r2SCAN+U gives AsCdCoHO5 in Pnma, No. 62 an electron effective mass along c of 0.32 mₑ, an electron effective mass along the b axis of 0.37 mₑ and an electron m* (∥ a) of 0.40 mₑ. r2SCAN gives Be2H7LiNa2 in P-42_1m, No. 113 a mn* parallel to the (001) plane of 1.7 mₑ and an electron effective mass along c of 1.1 mₑ. r2SCAN+U+rVV10 gives Br8Fe2In in Cm, No. 8 an electron effective mass along the b axis of 10 mₑ and an electron effective mass along c of 12 mₑ. r2SCAN+rVV10 gives Au2Cl3 in Fdd2 an electron m* (∥ a) of 4.7 mₑ, an electron effective mass along the b axis of 5.6 mₑ and an electron effective mass along c of 8.0 mₑ.